Calculated properties

cubic TiN (100) covered by CsCl-type SmRh (100) by r²SCAN+rVV10 → work of separation 2.81 J/m², shortest distance across 2.10 Å, contact potential 1.56 eV
MnGeO [Pmn2_1] by r2SCAN meta-GGA → field gradient Vzz (Mn) -1.15 ×10²¹ V/m², field gradient's asymmetry (Mn) 0.50, quadrupole coupling size (Mn) 9.16 MHz, highest NQR line (Mn) 2.63 MHz, field gradient Vzz (Ge) -16.6 ×10²¹ V/m², field gradient's asymmetry (Ge) 0.43